Calculated properties

1. WAlB (Cmcm, No. 63): DFT (r2SCAN) enthalpy of formation -0.33 eV/atom
2. calcite-type VBO3 (R-3c, No. 167): HSE06+D3 enthalpy of formation -2.66 eV/atom
3. Ba2InTiO6 (Fm-3m, No. 225): DFT (r2SCAN) enthalpy of formation -2.73 eV/atom
4. CaBr2F8 (I422): r²SCAN+rVV10 enthalpy of formation -1.84 eV/atom